AuAgZr4N2 (Amm2) by r2SCAN => Re(ε) at 633 nm -2.8, dielectric loss factor ε″ at 633 nm wavelength 20
CoSn(SO4)2 (P-1) by r2SCAN+U shifted to the HSE06 gap => n(589 nm) at 10° from the a axis 1.80, principal refractive index at 589 nm approximately along b* 1.81, refractive index n for 589 nm light polarised at 14° to the c axis 1.83
rock salt-type BaO (110) covered by TiAl (101) by r2SCAN+rVV10 (remark: this method failed its lab check) => W_sep 1.76 J m⁻², interfacial work of adhesion (bounded above by 2γ of the metal) 1.76 J m⁻², angle of contact 98 degrees
C8H6Br2O2 (P21/c) by r2SCAN+rVV10 => Br 4p orbital occupancy per atom 5.0, normalized first moment of the occupied Br 4p projected density of states about the VBM -1.44 eV
TiCaSiO5 (C2/c) by r2SCAN => Ti quadrupolar coupling magnitude 53.3 MHz, highest NQR transition frequency for Ti 11.3 MHz, Vzz at the Si nucleus 0.72 ×10²¹ V/m², η of the EFG at Si 0.96
SrTeSe2 (Pm) by r2SCAN+rVV10 => Te 5s orbital occupancy per atom 1.9, normalized first moment of the occupied Te 5s projected density of states about the VBM -11.06 eV, Te 5p orbital occupancy per atom 3.8, normalized first moment of the occupied Te 5p projected density of states about the VBM -3.06 eV, Se 4p orbital occupancy per atom 4.8, normalized first moment of the occupied Se 4p projected density of states about the VBM -2.49 eV
C10H12ClNO3 (P21) by r2SCAN+rVV10 => N 2p orbital occupancy per atom 3.6, normalized first moment of the occupied N 2p projected density of states about the VBM -3.99 eV, Cl 3p orbital occupancy per atom 5.1, normalized first moment of the occupied Cl 3p projected density of states about the VBM -2.94 eV
pyrochlore AgSbO3, O 1s core level, reference: IrO2, in space group 136 by r2SCAN => BE relative to the VBM 528.93 eV, XPS chemical shift -1.07 eV, initial-state core-level shift -2.53 eV, screening contribution to ΔEB 1.46 eV
V4NO (I41md), fixed Ti4NO cell by r2SCAN => density of electronic states g(E) within roughly 0.4 eV on either side of the Fermi level 0.962 states/eV per atom
Rh2PdTe6 (C2/m) by r2SCAN+rVV10 => volumetric mass density 8.22 g/cc, energy relative to competing phases 15 meV atom⁻¹, E_coh 3.88 eV per atom, total density of states (TDOS) at EF 0.37 per eV per atom
Fe3YLa2Si6 (C2/m) by SG4 => V/N 17.1 Å3/atom
In5Ni2La (Immm) by r2SCAN => Vzz at the La nucleus 9.15 ×10²¹ V/m², η of the EFG at La 0.17, La quadrupolar coupling magnitude 45.6 MHz, highest NQR transition frequency for La 9.74 MHz, Vzz at the Ni nucleus 0.56 ×10²¹ V/m², η of the EFG at Ni 0.86